DFT results

When trigonal NiP2O6 [P-31m, no. 162] is calculated with PBEsol (remark: not the ground state), the total spin moment is 2.00 μB per formula unit.
We ran r²SCAN+rVV10 on rhombohedral Ba5H4S2 [R-3m, no. 166] and found that its magnetic moment is 2.00 μB per formula unit.
When ZrBr [R-3m] is calculated with rev-vdW-DF2, the total spin moment is 0.00 μB/formula unit.
We ran revPBE+D3 on A15 Nb3Ge [Pm-3n, no. 223] and found that its magnetic moment is 0.00 μB per formula unit.
We ran r²SCAN+rVV10 on Y2Ni2S5 [P4/mmm] (remark: the magnetic order is undecided) and found that its total magnetic moment per formula unit is 1.16 μ_B.
When trigonal VSb2I2 [P-3m1, no. 164] is calculated with r²SCAN+D3, the total spin moment is 0.00 μB/formula unit.
We ran r2SCAN on orthorhombic Zn(SCN)2 [Fdd2, no. 43] and found that its total magnetic moment per formula unit is 0.00 μ_B.
We ran HSE06 on tetragonal SmOBr [P4/nmm, no. 129] (remark: doubtful: it relaxed to a cell whose proportions differ from the given one's by over 8%; other calculations of this phase find no net moment) and found that its magnetic moment per formula unit is 5.00 μB.